We ran r2SCAN meta-GGA on tetragonal Mg4Zr5 in I4/mmm and found that its zirconium 4d density of states at the Fermi energy per eV per zirconium atom is 1.11. We ran r2SCAN meta-GGA on tetragonal MoPd6Cu in P4/mmm and found that its molybdenum 4d density of states at the Fermi energy per eV per molybdenum atom is 1.27, its palladium 4d density of states at the Fermi energy per eV per palladium atom is 0.50 and its copper 3d density of states at the Fermi energy per eV per copper atom is 0.35. We ran r2SCAN meta-GGA on tetragonal Sc9Mg5Ni4 in P4/mmm and found that its scandium 3d density of states at the Fermi energy per eV per scandium atom is 0.97 and its nickel 3d density of states at the Fermi energy per eV per nickel atom is 0.22. When AgZnIn4 in P4/mmm is calculated with r2SCAN meta-GGA, the silver 4d density of states at the Fermi energy per eV per silver atom is 0.054, the zinc 3d density of states at the Fermi energy per eV per zinc atom is 0.012, the indium 5s density of states at the Fermi energy per eV per indium atom is 0.11 and the indium 5p density of states at the Fermi energy per eV per indium atom is 0.36.